DFT results

Formula & Symmetry & Case & Theory & Remark & Result & experimental value \\
\hline
HfMnRu2 & P4/mmm & - & DFT-HSE06 & without LO-TO splitting & highest optical phonon frequency at Γ 248 1/cm & - \\
ordered RbCuSe$_{0.5}$S$_{0.5}$ & Amm2, no. 38 & - & r2SCAN+rVV10 & - & DOS effective mass m$_d$* of the conduction band 0.58 m_e; 300 K effective density of conduction-band states N$_C$ 1.1e+19 cm^-3; energy difference between the first and second conduction bands 0.19 eV; effective mass (holes) 0.67 m_e; hole DOS mass m$_{dh}$ 2.9 m_e; hole effective density of states (Nv) at 300 K 1.2e+20 cm^-3 & - \\
Y4RhPd3 & Pmm2 & (010) surface, ending in Y2Pd2 over Y2RhPd and, on the other side, ending in Y2RhPd over Y2Pd2 & DFT-r2SCAN & - & mean surface excess energy per unit area 1.33 J/m^2; mean surface stress (f$_{xx}$ + f$_{yy}$)/2 (tension positive) 0.8 N/m & - \\
N$_2$TaZr$_3$ & Cmcm, no. 63 & - & DFT-HSE06 & - & calculated band gap with SOC 0.00 eV & - \\
AuCu$_2$Te$_6$ & P$\bar{3}$1m, no. 162 & on the lattice of Pd2AuTe6 & DFT-HSE06 & - & density of states N(E) averaged over approximately E$_F$ ± 0.2 eV 0.439 states/eV per atom & - \\
Ga$_2$SbSc$_5$ & I4/mcm, no. 140 & - & DFT-r2SCAN & - & net spin moment 0.26 Bohr magnetons per atom & - \\
Fe$_5$Ge$_2$ & C2/m, no. 12 & (112) slab & DFT-r2SCAN & - & work function Φ 4.58 eV & - \\
glassy La$_2$O$_3$-ZrO$_2$ (34.7 mol% ZrO$_2$, balance La$_2$O$_3$) & - & - & r2SCAN+rVV10 & a learned potential made the glass & Cahill-Pohl minimum thermal conductivity at 300 K 0.72 W/mK; Cahill minimum lattice thermal conductivity κ$_{min}$ at high temperature 0.78 W/mK; longitudinal elastic wave speed 4.53 km/s; transverse sound velocity v$_t$ 2.28 km/s & - \\
Li2Ta2SeS3 & P3m1 & - & DFT-PBEsol & - & lowest zone-center optical phonon frequency (negative if imaginary) 45.20 1/cm; mean high-frequency relative permittivity 11.82; long-wavelength index of refraction (isotropic average) 3.438 & - \\
Ga$_2$Ta & I4$_1$/amd, no. 141 & - & DFT-r2SCAN & - & real part of the dielectric function at 633 nm 3.8; imaginary permittivity ε″ at 633 nm 28 & - \\
Sr2Pt2In & C2/c & - & DFT-r2SCAN & - & density of states N(E) averaged over approximately E$_F$ ± 0.2 eV 0.343 states/eV per atom & - \\
Cu$_6$P$_2$Sr & P4/mmm, no. 123 & - & DFT-r2SCAN & - & first moment of the normalized strontium partial phonon density of states 104 1/cm; first moment of the normalized copper partial phonon density of states 149 1/cm; first moment of the normalized phosphorus partial phonon density of states 261 1/cm & - \\
ordered Zr$_{0.5}$Ti$_{0.5}$As$_{0.5}$P$_{0.5}$ & P$\bar{6}$m2, no. 187 & - & DFT-r2SCAN & - & imaginary dielectric function ε$_2$ (interband only) at 3 eV 14; imaginary dielectric function ε$_2$ (interband only) at 5 eV 8.0 & - \\
chalcopyrite AgGaSe$_2$ & I$\bar{4}$2d, no. 122 & Vac$_{\mathrm{Se}}$ & r2SCAN+rVV10 with HSE06 band edges & - & emission FWHM at 300 K for hole capture in charge state -1 0.25 eV & - \\
Li2Sn(OH)6·2H2O & P21/c & - & r2SCAN+rVV10 & - & electron effective mass m* 0.52 m_e & - \\
Ba6Bi2AsP & P21/c & - & r2SCAN+rVV10 & - & bulk modulus B$_0$ 28 GPa & - \\
α-F$_4$OU & - & p-type conduction & r2SCAN with spin–orbit coupling & The holes are so heavy that they may hop rather than move in bands, which the calculation assumes & thermopower at 900 K for a doping level of 1e+18 cm⁻³ 883 uV/K; thermopower at 900 K for a doping level of 1e+19 cm⁻³ 685 uV/K; thermopower at 900 K for a doping level of 1e+20 cm⁻³ 486 uV/K; thermopower at 900 K for a doping level of 1e+21 cm⁻³ 286 uV/K & - \\
La3Cu2Al3 & P21/m & Ni substituting for Cu, 1 in 8 & DFT-HSE06 & - & density of states N(E) averaged over approximately E$_F$ ± 0.4 eV 0.587 states/eV per atom & - \\
PbZn3Se3Te & Pmm2 & - & DFT-HSE06 & - & lowest zone-center optical phonon frequency (negative if imaginary) 16.27 1/cm & - \\
Ga$_3$Ge$_2$Sr$_3$ & Cmcm, no. 63 & - & DFT-r2SCAN & - & n(Ga 4s) per atom summed over filled states 1.3; centre of gravity of the occupied Ga 4s states with respect to the Fermi energy -6.72 eV; n(Ga 4p) per atom summed over filled states 2.6; centre of gravity of the occupied Ga 4p states with respect to the Fermi energy -2.69 eV; n(Ge 4s) per atom summed over filled states 1.4; centre of gravity of the occupied Ge 4s states with respect to the Fermi energy -8.93 eV & - \\
InPd$_2$Ti & P6$_3$/mmc, no. 194 & - & DFT-r2SCAN & - & formation energy from the elements -0.56 eV per atom & - \\
Co$_2$Si$_3$TiZr$_2$ & Cmc2$_1$, no. 36 & - & MACE-MPA-0 (machine-learned potential) & - & formation energy from the elements -0.84 eV per atom & - \\
As$_2$Dy$_2$Ni & P6$_3$/mmc, no. 194 & electron transport & r2SCAN with spin–orbit coupling & The undoped crystal's own electrons and holes change the coefficient by 10 μV/K or more up to 10²¹ per cm³ at 300 K, up to 10²¹ at 600 K and up to 10²¹ at 900 K, and the second set's often at heavier doping and lower temperature too. Those values hang on the overlap, and on giving electrons and holes the same relaxation time. r2SCAN can close a real gap. In the DFT code and without spin-orbit coupling, HSE06 gives these bands no gap & peak relaxation-time-normalized power factor at 300 K 3.3 ×10¹⁰ W/(m K² s); peak relaxation-time-normalized power factor at 600 K 8.1 ×10¹⁰ W/(m K² s); peak relaxation-time-normalized power factor at 900 K 12 ×10¹⁰ W/(m K² s) & - \\
Br$_2$Cu & C2/m, no. 12 & - & r2SCAN+U+rVV10 & - & formation energy from the elements -0.45 eV per atom & formation enthalpy = -33.4 kcal/mol (298 K) \\
Cu$_2$GaGeLa & I4mm, no. 107 & - & PET-OMAD-S (machine-learned potential) & - & formation energy from the elements -0.51 eV per atom & - \\
Bi$_2$Ca$_2$O$_5$ & P$\bar{1}$, no. 2 & - & DFT-r2SCAN & - & shear modulus μ 27 GPa; modulus of elasticity in tension 69 GPa & - \\
CuGaIrPd & F$\bar{4}$3m, no. 216 & - & DFT-r2SCAN & without LO-TO splitting & highest optical phonon frequency at Γ 212 1/cm & - \\
BiCCe$_3$ & Pm$\bar{3}$m, no. 221 & - & DFT-r2SCAN & - & volume-normalised absorption cross-section of a small spherical particle in water over 400–700 nm 13 μm²/μm³; volume-normalised absorption cross-section of a small spherical particle in water over 700–1350 nm 10 μm²/μm³ & - \\
LiMo3O4(PO4)3 & P-1 & - & r2SCAN+U & - & bulk modulus B$_0$ 58 GPa & - \\
CaFe$_2$O$_4$ & Cmcm, no. 63 & - & r2SCAN+U & - & hull distance 21 meV per atom; ρ$_{calc}$ 4.78 g cm⁻³ & CaFe2O4 (Pnma): density = 4.68 g/cm³ \\
CdP$_2$ & Pna2$_1$, no. 33 & +1.2% biaxial strain in the (001) plane & DFT-HSE06 & - & lowest zone-center optical phonon frequency (negative if imaginary) 59.67 1/cm & - \\
CuLaPdZn & R3m, no. 160 & - & LDA (VWN) & - & density of states N(E) averaged over approximately E$_F$ ± 0.2 eV 0.617 states/eV per atom; Fermi velocity averaged over the Fermi surface 4.876 10⁵ m/s & - \\